formula & symmetry & functional & single-layer thickness (outermost atoms, center to center) [Å] & basal spacing of the crystal [Å] & shortest interlayer contact [Å] \\
\hline
In$_{2}$Sb$_{2}$O$_{5}$Cl$_{2}$ & P$\bar{1}$ & r²SCAN+rVV10 & 7.27 & 8.18 & 3.43 \\